First-principles data

| crystal | space group | case | functional | result |
|---|---|---|---|---|
| Mg3Cu7Si4 | C2/m | - | DFT-r2SCAN | ΔE_hull 79 meV per atom; cohesive energy per atom 3.75 eV/atom; total density of states (TDOS) at EF 0.26 per eV per atom; band-structure Sommerfeld coefficient γ_band 8.5 mJ/(mol K²); density 5.27 g cm⁻³ |
| Cr3Ir12Mn | P4/mmm, no. 123 | - | DFT-r2SCAN | ΔE_hull 1 meV per atom; cohesive energy per atom 6.45 eV/atom; total density of states (TDOS) at EF 0.67 per eV per atom; band-structure Sommerfeld coefficient γ_band 25.4 mJ/(mol K²); density 18.93 g cm⁻³; spin-orbit-corrected formation energy per atom -0.253 eV/atom |
| IrRhVW | I-4m2, no. 119 | - | DFT-r2SCAN | ΔE_hull 39 meV per atom; cohesive energy per atom 6.66 eV/atom; total density of states (TDOS) at EF 0.73 per eV per atom; band-structure Sommerfeld coefficient γ_band 6.92 mJ/(mol K²); density 15.55 g cm⁻³; spin-orbit-corrected formation energy per atom -0.359 eV/atom |
| Hf2ZrNiPd3As4 | Pm | - | DFT-r2SCAN | ΔE_hull 21 meV per atom; cohesive energy per atom 5.11 eV/atom; total density of states (TDOS) at EF 0.10 per eV per atom; band-structure Sommerfeld coefficient γ_band 2.6 mJ/(mol K²); density 9.72 g cm⁻³; spin-orbit-corrected formation energy per atom -0.845 eV/atom |
| Cr3F8In2 | P-1, no. 2 | - | r2SCAN+U+rVV10 | vibrational entropy at 50 K 58 J/(mol K); vibrational entropy at 100 K 144 J/(mol K); vibrational entropy at 200 K 289 J/(mol K); vibrational entropy at 298 K 395 J/(mol K); vibrational entropy at 600 K 604 J/(mol K); vibrational entropy at 1000 K 767 J/(mol K) |
| BeRbSe3Ti | P21/m, no. 11 | - | r2SCAN+rVV10 | ΔE_hull 8 meV per atom; cohesive energy per atom 4.23 eV/atom; total density of states (TDOS) at EF 0.17 per eV per atom; band-structure Sommerfeld coefficient γ_band 2.34 mJ/(mol K²); density 4.33 g cm⁻³ |
| V2W | Fd-3m, no. 227 | - | PET-OMAD-S (machine-learned potential) | lowest zone-centre optic mode frequency (negative when imaginary) 148.0 cm-1; orientation-averaged linear thermal expansion coefficient αL(300 K) 7.251 ppm/K; mean Gruneisen parameter ⟨γ⟩ (300 K) 1.826; CP(T = 300 K) 68.82 J/(mol K); entropy at 298.15 K 84.51 J/(mol K) |
| La2PtIn3 | P63/mmc | - | DFT-r2SCAN | ΔE_hull 131 meV per atom; cohesive energy per atom 4.21 eV/atom; total density of states (TDOS) at EF 0.48 per eV per atom; band-structure Sommerfeld coefficient γ_band 6.72 mJ/(mol K²); density 9.17 g cm⁻³; spin-orbit-corrected formation energy per atom -0.750 eV/atom |
| BaPtO3 | Cmcm | - | DFT-PBEsol | lowest zone-centre optic mode frequency (negative when imaginary) 81.01 cm-1; orientation-averaged linear thermal expansion coefficient αL(300 K) 7.145 ppm/K; mean Gruneisen parameter ⟨γ⟩ (300 K) 1.349; CP(T = 300 K) 100.65 J/(mol K); entropy at 298.15 K 112.20 J/(mol K) |
| AsS3Y4 | I4/mmm, no. 139 | - | DFT-r2SCAN | ΔE_hull 0.0 meV per atom; cohesive energy per atom 5.70 eV/atom; total density of states (TDOS) at EF 0.41 per eV per atom; band-structure Sommerfeld coefficient γ_band 7.68 mJ/(mol K²); density 4.96 g cm⁻³ |
| Au2NiZn | P4mm, no. 99 | (110) slab, film thickness 4.0 Å | PBEsol+DMFT | electronic heat capacity coefficient 8.100 mJ/(mol K²) |
| GeLaRu | P4/nmm, no. 129 | - | PBEsol+DMFT | electronic heat capacity coefficient 5.676 mJ/(mol K²) |
| Te2Ti | Fd-3m, no. 227 | - | DFT-r2SCAN | lowest zone-centre optic mode frequency (negative when imaginary) 72.50 cm-1; orientation-averaged linear thermal expansion coefficient αL(300 K) 15.08 ppm/K; mean Gruneisen parameter ⟨γ⟩ (300 K) 1.128; CP(T = 300 K) 73.95 J/(mol K); entropy at 298.15 K 122.22 J/(mol K) |
| inverse perovskite InNSc3 | - | - | a learned potential, quasi-harmonic to first order, at constant pressure, without any electrons' part, on a structure that the potential relaxed and DFT didn't | heat capacity at constant pressure at 300 K by a learned potential 109.5 J/(mol K) |
| Rb3BS3 | P21/c | - | r2SCAN+rVV10 | vibrational entropy at 50 K 50.4 J/(mol K); vibrational entropy at 100 K 116.9 J/(mol K); vibrational entropy at 200 K 205.1 J/(mol K); vibrational entropy at 298 K 263.9 J/(mol K); vibrational entropy at 600 K 377.3 J/(mol K); vibrational entropy at 1000 K 464.1 J/(mol K) |
| B4HfTi2 | Immm, no. 71 | - | DFT-r2SCAN | ΔE_hull 4 meV per atom; cohesive energy per atom 6.75 eV/atom; total density of states (TDOS) at EF 0.28 per eV per atom; band-structure Sommerfeld coefficient γ_band 4.55 mJ/(mol K²); density 7.30 g cm⁻³; spin-orbit-corrected formation energy per atom -0.964 eV/atom |